DFT results

B in place of Ge or Si at the interface of Ti5Si3(0001) on Si0.5Ge0.5(111) (1.88×10¹⁴ per cm²) was studied in HSE06 (remark: another sort of site lies lower; the contact is strongly strained; an idealized interface; the same calculation in r2SCAN failed its lab check), where its relative energy (Si site in bulk-like Si0.5Ge0.5 vs. main interface site) equals 1.50 eV, its energy relative to the main interface site (Si site, third atomic layer of Si0.5Ge0.5) equals 0.83 eV, its relative energy (Si site in the 2nd atomic layer of Ti5Si3 vs. main interface site) equals 0.00 eV and its relative energy (Si site in bulk-like Ti5Si3 vs. main interface site) equals 2.30 eV.
Cl as an interstitial at the interface of WSi2(110) on Si(001) (1.12×10¹⁴ per cm²) was studied in r2SCAN (remark: another sort of site lies lower; an idealized interface; this method failed its lab check), where its energy change on moving from the main interface site to an interstitial site in the bulk of silicon equals 2.73 eV, its ΔE (main interface site → interfacial interstitial site) equals 0.00 eV, its relative energy when substituting for Si in the first WSi2 atomic layer (main interface site = 0) equals -0.16 eV, its energy difference, bulk interstitial in WSi2 minus principal interface site equals 8.71 eV and its relative energy (Si site in bulk-like WSi2 vs. main interface site) equals 4.43 eV.
oxygen at an interfacial interstitial position in the NiSi2(001)/Si(001) contact (1.69×10¹⁴ cm⁻²) was studied in HSE06 (remark: a lone dopant may differ; an idealized interface; the same calculation in r2SCAN failed its lab check), where its energy change on moving from the main interface site to an interstitial site in the bulk of silicon equals 0.15 eV, its ΔE (main interface site → interfacial interstitial site) equals 0.00 eV and its energy difference, bulk interstitial in NiSi2 minus principal interface site equals 1.58 eV.
(0001)-oriented Y3Si5 contact on (111)-oriented silicon, with nitrogen substituted for silicon at the interface (1.3×10¹⁴ cm⁻²) was studied in HSE06 (remark: another sort of site lies lower; a lone dopant may differ; an idealized interface; the same calculation in r2SCAN failed its lab check), where its energy with respect to the main interfacial site when replacing Si in the silicon interior equals 1.85 eV, its energy for Si-site substitution in the third atomic layer of Si with respect to the main interfacial site equals 1.46 eV, its ΔE (main interface site → interfacial interstitial site) equals -1.04 eV, its energy of the dopant on an interfacial Si site with respect to the main interface site equals 0.00 eV and its relative energy (Si site in bulk-like Y3Si5 vs. main interface site) equals 0.90 eV.